Formula & Space group & Functional & Result \\
\hline
Co2ZnGeSi & P3m1 & r²SCAN & density 7.46 g/cm³; energy relative to the most stable decomposition products 119 meV atom⁻¹; cohesive energy (E$_{coh}$) 4.02 eV atom⁻¹; total DOS at the Fermi energy 0.52 per eV per atom \\
SbI3Br2Cl6 & P-1 & r2SCAN+rVV10 & density 3.70 g/cm³; energy relative to the most stable decomposition products -3 meV atom⁻¹; cohesive energy (E$_{coh}$) 2.03 eV atom⁻¹ \\